{"compound": "La2NiOs3", "space_group": "R-3m", "method": "first-order quasi-harmonic phonons in HSE06 (with r2SCAN's k-mesh correction)", "average linear thermal expansion coefficient at 300 K (HSE06) [ppm/°C]": 8.7, "mean α_L (HSE06, 300–1000 K) [ppm/°C]": 8.9, "thermodynamic Grüneisen parameter at 300 K calculated with the HSE06 hybrid functional": 1.91, "thermal pressure coefficient γ_V at 300 K calculated with HSE06 [MPa/K]": 4.19, "B_Reuss at 300 K from HSE06 [GPa]": 156.2, "specific heat at constant pressure at 300 K calculated with HSE06 [J/(mol K)]": 148.8}
{"compound": "Ni3Ti-type HfPt3", "method": "r²SCAN", "hull distance [meV per atom]": 0.0, "crystal binding energy relative to isolated atoms [eV atom⁻¹]": 7.00, "Fermi-level density of states [per eV per atom]": 0.09, "band-structure Sommerfeld coefficient γ_band [mJ/(mol K²)]": 0.84, "crystallographic density D_x [g/cm3]": 19.7, "E_form (SOC) [eV atom⁻¹]": -1.121, "expt.": "formation enthalpy = -513 kJ/mol, or -1.33 eV/atom (298 K)"}